DFT results

crystal, symmetry, case, functional, remark, unrelaxed formation energy [eV], change of net moment [μB]
Ca3Ni4Ga4, I-43m, "neutral nickel vacancy, under nickel-rich conditions", DFT-r2SCAN, ends as Ga on Ni's site beside a vacancy of Ga, 1.67, 0.0
C2H6BaN8O4, C2/c, "neutral hydrogen vacancy, Wyckoff position 8f (0.24, 0.43, 0.59), in the H-rich limit", r2SCAN+rVV10, -, 3.15, 1
Zr2V2C3, C2/m, "neutral vanadium vacancy, under vanadium-rich conditions", DFT-r2SCAN, -, 5.22, 0.0
Ba5In4Te4S7, Imm2, "neutral Ba vacancy, site 2a at 0 0 0, Ba-rich", r2SCAN+rVV10, -, 7.53, 0.0